DFT results

We ran SCAN on NaCl-type LiI and found that its volume of the conventional unit cell is 216.5 Å³ and its number of formula units Z is 4.

When Ba<sub>2</sub>MgH<sub>6</sub> (Fm-3m) is calculated with r²SCAN+rVV10, the volume of the conventional unit cell is 520.6 Å³ and the number of formula units Z is 4.

We ran HSE06 on ScTaO<sub>4</sub> (C2/c) and found that its volume of the conventional unit cell (Z = 4) is 263.9 Å³.

We ran PBE+D3(BJ) on β-Ge<sub>3</sub>N<sub>4</sub> and found that its volume of the conventional unit cell is 179.3 Å³ and its number of formula units Z is 2.

We ran r²SCAN on Nd<sub>3</sub>Ru<sub>4</sub>Os<sub>2</sub>P<sub>6</sub> (I-4m2) and found that its volume of the conventional unit cell (30 atoms) is 508.5 Å³ and its volume per atom is 16.95 Å³.

We ran optB88-vdW on CuNb<sub>2</sub>Sb<sub>3</sub> (P-4m2) and found that its volume of the conventional unit cell (Z = 1) is 123.3 Å³.

When Pb<sub>2</sub>Sn<sub>2</sub>HgTe<sub>5</sub> (Cm) is calculated with r²SCANh, the volume of the conventional unit cell is 674.9 Å³ and the number of atoms in the cell is 20.

When ZrPtGe2 (Pmn21) is calculated with PET-OMAD-S (machine-learned potential), the volume of the conventional unit cell (Z = 2) is 138.7 Å³ and the volume per atom is 17.33 Å³.